Calculated properties

DFT-r2SCAN gives Sr7Pb2Be6Ti8O31 (P2, No. 3) a total spin moment of 0.00 μB/formula unit.
DFT-r2SCAN predicts that MoMn2C2 (Cmcm, No. 63) has a total magnetization of 0.00 μB per formula unit.
optPBE-vdW predicts that NiIr3Co4 (C222, No. 21) (remark: another spin order may be lower) has a total magnetic moment per formula unit of 6.10 μB.
r2SCAN+U gives KYbFeO3 (Cmcm) a net moment of 3.0 μB/formula unit.